First-principles data

Crystal, Space group, Theory, Remark, Ratio of bulk modulus to shear modulus, Longitudinal sound velocity [km s⁻¹], Transverse elastic wave velocity vt [km s⁻¹], Debye sound velocity vD [km s⁻¹], ΘD [K], Amorphous limit of the lattice thermal conductivity [W/m·K]
AlRu2Sc2, Immm, r2SCAN, "metallic, and in good metals electrons carry most of the heat", 3.82, 5.45, 2.40, 2.71, 310, 0.84
CdCu2GeTe2Se2, Fmm2, r2SCAN+rVV10, -, 2.60, 3.90, 1.97, 2.20, 223, 0.50
SnIrRuSc, F-43m, r2SCAN, "metallic, and in good metals electrons carry most of the heat", 1.82, 5.43, 3.06, 3.40, 399, 1.0
MoLa2N3, Immm, r2SCAN, "metallic, and in good metals electrons carry most of the heat", 1.93, 5.99, 3.32, 3.70, 438, 1.1
Ir9In5B4, P-62m, r2SCAN, "metallic, and in good metals electrons carry most of the heat", 2.27, 4.73, 2.49, 2.78, 332, 0.87
AgRh2Y5, I4/mcm, r2SCAN, "metallic, and in good metals electrons carry most of the heat", 3.78, 3.71, 1.64, 1.85, 189, 0.46
AlB2-type Ga2Ca, P6/mmm, r2SCAN, "metallic, and in good metals electrons carry most of the heat", 1.44, 4.71, 2.83, 3.13, 328, 0.72
VMnCoPt, Pmmm, r2SCAN, "metallic, and in good metals electrons carry most of the heat", 1.73, 5.07, 2.90, 3.22, 404, 1.1
SrGe(BO3)2, R-3, r2SCAN, -, 2.10, 7.12, 3.84, 4.28, 577, 1.7
Ca2MnAs2, Ibam, r2SCAN, -, 2.00, 4.79, 2.62, 2.93, 302, 0.67
Rb2TaTe3, P-1, r2SCAN+rVV10, -, 2.20, 2.16, 1.15, 1.28, 110, 0.21
Ba2Ag2Al, C2/c, r2SCAN, "metallic, and in good metals electrons carry most of the heat", 2.39, 2.85, 1.48, 1.65, 158, 0.33
RhNiGe2, Pmc2_1, r2SCAN, "metallic, and in good metals electrons carry most of the heat", 2.33, 5.33, 2.79, 3.12, 383, 1.0
YFe2Ga, Pmma, r2SCAN, "metallic, and in good metals electrons carry most of the heat", 1.62, 4.97, 2.89, 3.21, 371, 0.90
LaMg6Cu2, P4/mmm, r2SCAN, "metallic, and in good metals electrons carry most of the heat", 2.72, 4.57, 2.27, 2.55, 272, 0.65
Al2MnGe, Cmcm, r2SCAN, "metallic, and in good metals electrons carry most of the heat", 1.37, 6.25, 3.81, 4.20, 509, 1.3